compound & symmetry & system & functional & remark & result \\
\hline
elemental sulfur & Cmme & - & rVV10 & doubtful: it relaxed to a cell whose proportions differ from the given one's by over 8% & lowest zone-center optical phonon frequency (negative if imaginary) 75.16 cm⁻¹ \\
Mg2MnSbO6 & P1 & - & r2SCAN+U and HSE06 & signs depend on the cell's orientation & piezoelectric stress constant (e$_{31}$) 0.31 C/m2; piezoelectric stress constant (e$_{32}$) 0.33 C/m2; piezoelectric stress constant (e$_{33}$) -0.32 C/m2; piezoelectric stress constant (e$_{34}$) -0.40 C/m2; piezoelectric stress constant (e$_{35}$) 0.12 C/m2; piezoelectric stress constant (e$_{36}$) -0.01 C/m2 \\
KHC$_4$O$_4$Cl$_2$ & P1 & - & DFT-r2SCAN & - & bulk modulus B$_0$ 20 GPa \\
dinickel trisulfide & R$\bar{3}$c & - & DFT-r2SCAN & - & bulk modulus B$_0$ 110 GPa \\
C$_{10}$H$_8$CuN$_2$O$_6$PV & P$\bar{1}$ & - & r2SCAN+rVV10 & - & C44 5.3 GPa; C55 17.1 GPa; C66 9.6 GPa; C14 -0.2 GPa; C15 5.1 GPa; C16 -7.6 GPa \\
LaPdAl2 & Cmcm & - & DFT-r2SCAN & - & La 5d PDOS at E$_F$ (states/eV/La atom) 0.80; La 4f PDOS at E$_F$ (states/eV/La atom) 0.061; Pd 4d PDOS at E$_F$ (states/eV/Pd atom) 0.13; Al 3p PDOS at E$_F$ (states/eV/Al atom) 0.35 \\
trigonal Al$_4$GaInP$_6$ & P3m1, #156 & - & DFT-PBEsol & - & shear sound speed (polycrystalline) 3.680 km s⁻¹; Debye temperature from elastic wave velocities 441.3 K \\
B2 MgAu & - & - & DFT-r2SCAN & - & Drude plasma energy ħΩ_p 9.06 eV; rms Fermi velocity ⟨v_F²⟩^(1/2) 14.4 ×10⁵ m/s; product of resistivity and mean free path 8.75 ×10⁻¹⁶ Ω m² \\
C12H16N2OS & P-1 & - & r2SCAN+rVV10 shifted to the HSE06 gap & - & E$_{onset}$ (direct absorption, α = 1/μm) 4.49 eV; theoretical absorption onset relative to the band gap 0.31 eV; E$_{onset}$ (direct absorption, α = 10/μm) 4.64 eV; α$_{dir}$(589 nm) 0.00 per μm; limiting efficiency of a 0.5-micrometre-thick solar cell based on the direct absorption spectrum 0.0 % \\
cubic scandium sesquioxide & - & gap: HSE06, wavelength: 589, thickness: 500 & r2SCAN with independent particles and HSE06's gap, where absorption reaches 1 per μm & 0.56 eV above the gap & photon energy at α = 1 × 10⁴ cm⁻¹ 6.26 eV \\
ordered CdTe$_{0.2}$S$_{0.8}$ & I$\bar{4}$ & temperature: 600, bands: hse06, carriers: electrons, doping: 19 & phonons at Γ and the response to a field (r2SCAN+rVV10) & - & static permittivity entered in the AMSET transport calculation 9.5; effective polar optical phonon energy 32 meV \\
Mn$_3$NiPd$_4$ intermetallic & Fmmm & - & DFT-r2SCAN & - & bulk modulus B$_0$ 149 GPa \\
Tl$_2$Ti(IO$_3$)$_6$ & R$\bar{3}$ & at 300 K & DFT-r2SCAN & - & 50% thermal conductivity accumulation frequency at 100 nm grain size 32 cm⁻¹; 90% thermal conductivity accumulation frequency at 100 nm grain size 312 cm⁻¹ \\
wurtzite zinc monoxide & - & nitrogen–zinc defect pair (N$_{\mathrm{O}}$–Zn$_{\mathrm{i}}$) & DFT-HSE06 & shallow levels aren't counted & most positive stable charge state 2 e; lowest charge at which the defect is stable 1 e \\
Sc4PdIn3 & P4/mmm & (110) surface, 7.0 Å film & HSEsol & - & work function φ 4.0 eV \\
Nb$_4$CoPt$_3$Al$_4$ intermetallic & Pm & -0.8% uniaxial strain along [010] & DFT-PBEsol & - & volume 15 Å³ per atom \\
aluminium orthovanadate & P$\bar{1}$ & aluminum-site vacancy, site 2i at 0.46 0.38 0.71, in the growth that favours it most & r2SCAN with HSE06 band edges & further charges may be stable & defect formation energy with E$_F$ halfway between the VBM and CBM 4.27 eV \\
BaRhSn$_5$ intermetallic & P4/mmm & - & DFT-r2SCAN & - & bulk modulus B$_0$ 60 GPa \\
SrCl$_2$·2H$_2$O & C2/c & n-type conduction & r2SCAN + spin-orbit coupling & - & absolute Seebeck coefficient S(T = 300 K) at doping level N = 1e+18 cm⁻³ -378 uV/K; absolute Seebeck coefficient S(T = 300 K) at doping level N = 1e+19 cm⁻³ -190 uV/K; absolute Seebeck coefficient S(T = 300 K) at doping level N = 1e+20 cm⁻³ -57 uV/K \\
SrCa(CO3)2 & Pmc21 & Sr vacancy & DFT-HSE06 & further charges may be stable & (0/−2) CTL above the VBM 1.35 eV; (0/−2) CTL below the CBM 5.44 eV \\
strontium palladium oxide Sr$_2$PdO$_3$ & Immm & - & an optimally tuned hybrid (PBE-based) & - & tuned percentage of short-range HF exchange 22.1 %; spatial spread of the Wannier orbital on which the hybrid functional is tuned 1.33 Å² \\
FeSnF6 & P-1 & at 300 K & r2SCAN+U & - & lattice thermal conductivity along the a axis within a single 100 nm grain 3.0 W/(m K); lattice contribution to the thermal conductivity along b within one grain of size 100 nm 3.1 W/(m K); intragrain lattice thermal conductivity along c for a grain size of 100 nm 3.7 W/(m K) \\
lanthanum palladium platinum arsenide La$_2$Pd$_3$PtAs$_4$ & P$\bar{4}$m2 & - & DFT-HSE06 & - & theoretical E$_g$ (with SOC) 0.00 eV \\
zinc pyrosulfate & P$\bar{1}$ & - & DFT-PBEsol & - & volume 14 Å³ per atom \\
samarium(III) metaphosphate & C222$_1$ & - & DFT-r2SCAN & - & effective mass of electrons along the crystallographic c axis 0.51 m₀; effective electron mass in the a direction 0.56 m₀; electron mass parallel to the b-axis 0.59 m₀ \\
MnPt0.75Ir0.25 & P4/mmm & random alloy & DFT-r2SCAN & - & heat of mixing 17.4 meV/atom; enthalpic interaction parameter 0.185 eV per shared site; net magnetic spin moment μ$_{spin}$ 0.00 μB per atom; calculated density 14.33 g/cc; excess volume relative to Vegard's law 0.3 % \\
calcium hafnium tin sulfide CaHf$_8$Sn$_7$S$_{24}$ & Pm & - & DFT-HSE06 & - & theoretical E$_{gap}$ 1.7 eV \\
ordered In$_{0.5}$Al$_{0.5}$Te & I$\bar{4}$2d & - & r2SCAN+rVV10 & - & ΔH$_f$ -0.4 eV per atom \\
copper nickel telluride CuNiTe & F$\bar{4}$3m & - & DFT-r2SCAN & - & volume-normalized absorption cross section of a small nanosphere in water (400–700 nm) 12 μm²/μm³; volume-normalized absorption cross section of a small nanosphere in water (700–1350 nm) 14 μm²/μm³ \\
rhombohedral barium metatitanate & - & titanium-site vacancy, in the growth that favours it most & r2SCAN with HSE06 band edges & - & defect formation energy with E$_F$ halfway between the VBM and CBM 1.63 eV \\
hexagonal strontium manganese trioxide & P6$_3$/mmc & - & r2SCAN+U & - & CBM effective mass 2.50 m₀ \\
lanthanum copper oxyselenide & P4/nmm & - & DFT-r2SCAN & - & low-frequency dielectric constant 20 \\